Within r2SCAN+DMFT at 600 K with a fixed double counting, LaCrSe3 (Pnma) is found to have a magnetic-ion PDOS normalized to the total DOS at the poorer DMFT gap edge (0 when the gap is absent or determined by a wide band) of 11 % and an average long-lived magnetic moment of the Cr atoms from DMFT of 3.24 μB. Ti2S (Pnnm) was studied in r2SCAN+DMFT at 600 K with a fixed double counting, where its magnetic-ion PDOS normalized to the total DOS at the poorer DMFT gap edge (0 when the gap is absent or determined by a wide band) equals 0.00 %. Within r2SCAN+DMFT at 600 K with a fixed double counting, NiMo3Te4 (P-1) (double counting: fixed, bands: r2scan, kelvin: 600) is found to have a magnetic-ion PDOS normalized to the total DOS at the poorer DMFT gap edge (0 when the gap is absent or determined by a wide band) of 0.00 %. Within r2SCAN+DMFT at 600 K with a fixed double counting, Co2(CN2)N (P-4m2) (double counting: fixed, bands: r2scan, kelvin: 600) is found to have a magnetic-ion PDOS normalized to the total DOS at the poorer DMFT gap edge (0 when the gap is absent or determined by a wide band) of 0.00 %. Within PBEsol+DMFT at 600 K with a fixed double counting, Fe5Pt (P-3m1) (double counting: fixed, bands: pbesol, kelvin: 600) is found to have a magnetic-ion PDOS normalized to the total DOS at the poorer DMFT gap edge (0 when the gap is absent or determined by a wide band) of 0.00 % and an average long-lived magnetic moment of the Fe atoms from DMFT of 2.23 μB. Y2Cr2C3 (C2/m) (double counting: fixed, bands: r2scan, kelvin: 600) was studied in r2SCAN+DMFT at 600 K with a fixed double counting, where its magnetic-ion PDOS normalized to the total DOS at the poorer DMFT gap edge (0 when the gap is absent or determined by a wide band) equals 0.00 %. Within PBEsol+DMFT at 600 K with a fixed double counting, LaTi6O12 (C2/m) (double counting: fixed, bands: pbesol, kelvin: 600) is found to have a magnetic-ion PDOS normalized to the total DOS at the poorer DMFT gap edge (0 when the gap is absent or determined by a wide band) of 0.00 %. Ti3SnN (Pm-3m) (double counting: fixed, bands: r2scan, kelvin: 600) was studied in r2SCAN+DMFT at 600 K with a fixed double counting, where its magnetic-ion PDOS normalized to the total DOS at the poorer DMFT gap edge (0 when the gap is absent or determined by a wide band) equals 0.00 %. Within PBEsol+DMFT at 600 K with a fixed double counting, Mo3Mn8In (P-4m2) (double counting: fixed, bands: pbesol, kelvin: 600) is found to have a magnetic-ion PDOS normalized to the total DOS at the poorer DMFT gap edge (0 when the gap is absent or determined by a wide band) of 0.00 %. Within PBEsol+DMFT at 600 K with a fixed double counting, Fe2NiPdAl4 (P4/mmm) (double counting: fixed, bands: pbesol, kelvin: 600) is found to have a magnetic-ion PDOS normalized to the total DOS at the poorer DMFT gap edge (0 when the gap is absent or determined by a wide band) of 0.00 %. Fe2Co13 (I4/mmm) (double counting: fixed, bands: r2scan, kelvin: 600) was studied in r2SCAN+DMFT at 600 K with a fixed double counting, where its magnetic-ion PDOS normalized to the total DOS at the poorer DMFT gap edge (0 when the gap is absent or determined by a wide band) equals 0.00 % and its average long-lived magnetic moment of the Fe atoms from DMFT equals 2.32 μB. Within PBEsol+DMFT at 600 K with a fixed double counting, Fe2ReAl (P4/mmm) is found to have a magnetic-ion PDOS normalized to the total DOS at the poorer DMFT gap edge (0 when the gap is absent or determined by a wide band) of 0.00 %. PdTe5 (P2/m) was studied in PBEsol+DMFT at 600 K with a fixed double counting, where its magnetic-ion PDOS normalized to the total DOS at the poorer DMFT gap edge (0 when the gap is absent or determined by a wide band) equals 0.00 %. Co5AlSi2 (R-3m) was studied in PBEsol+DMFT at 600 K with a fixed double counting, where its magnetic-ion PDOS normalized to the total DOS at the poorer DMFT gap edge (0 when the gap is absent or determined by a wide band) equals 0.00 %. LuRu2Si2 (I4/mmm) (double counting: fixed, kelvin: 600) was studied in PBEsol+DMFT at 600 K with a fixed double counting, where its magnetic-ion PDOS normalized to the total DOS at the poorer DMFT gap edge (0 when the gap is absent or determined by a wide band) equals 0.00 %. Within PBEsol+DMFT at 600 K with a fixed double counting, γ-titanium monoaluminide is found to have a magnetic-ion PDOS normalized to the total DOS at the poorer DMFT gap edge (0 when the gap is absent or determined by a wide band) of 0.00 %. TiTa3N4 (Pm-3m) was studied in PBEsol+DMFT at 600 K, where its magnetic-ion PDOS normalized to the total DOS at the poorer DMFT gap edge (0 when the gap is absent or determined by a wide band) equals 0.00 %. ScFe3C (Pm-3m) (double counting: fixed, bands: pbesol, kelvin: 600) was studied in PBEsol+DMFT at 600 K with a fixed double counting, where its magnetic-ion PDOS normalized to the total DOS at the poorer DMFT gap edge (0 when the gap is absent or determined by a wide band) equals 0.00 %. Cu4Ti3S6 (P2_1/m) (double counting: fixed, bands: r2scan, kelvin: 600) was studied in r2SCAN+DMFT at 600 K with a fixed double counting, where its magnetic-ion PDOS normalized to the total DOS at the poorer DMFT gap edge (0 when the gap is absent or determined by a wide band) equals 0.00 %. Within r2SCAN+DMFT at 600 K, Sr2NbO4 (I4/mmm) is found to have a magnetic-ion PDOS normalized to the total DOS at the poorer DMFT gap edge (0 when the gap is absent or determined by a wide band) of 0.00 %. Within r2SCAN+DMFT at 600 K with a fixed double counting, VTc2Ge (Fm-3m) is found to have a magnetic-ion PDOS normalized to the total DOS at the poorer DMFT gap edge (0 when the gap is absent or determined by a wide band) of 0.00 %. Within PBEsol+DMFT at 600 K with J = 0.2 eV and a fixed double counting, TiNb3S6 (P6322) (j: 0.2, double counting: fixed, bands: pbesol, kelvin: 600) is found to have a magnetic-ion PDOS normalized to the total DOS at the poorer DMFT gap edge (0 when the gap is absent or determined by a wide band) of 0.00 %. Within r2SCAN+DMFT at 600 K with a fixed double counting, Hf3Nb2Fe5Sb5 (Imm2) (double counting: fixed, bands: r2scan, kelvin: 600) is found to have a magnetic-ion PDOS normalized to the total DOS at the poorer DMFT gap edge (0 when the gap is absent or determined by a wide band) of 0.00 %. Within r2SCAN+DMFT at 600 K with a fixed double counting, Li2Co2Rh2Ga5 (Cmcm) (double counting: fixed, bands: r2scan, kelvin: 600) is found to have a magnetic-ion PDOS normalized to the total DOS at the poorer DMFT gap edge (0 when the gap is absent or determined by a wide band) of 0.00 %.